Experimental results

formula & method & cell volume [Å³] \\
\hline
Hg2Ni2SF6 (cubic, Fd-3m, 88 atoms per cell) & experiment & 1230 \\
SnS2 (berndtite C6, P-3m1, 3 atoms per cell) & experiment & 67 \\